| Crystal | Space group | Case | Functional | Cleavage energy E_cl [J m⁻²] |
|---|---|---|---|---|
| Pt₂Se₅TeZr | Cm, monoclinic | two-dimensional crystal, 3 layers | rVV10 | 0.43 |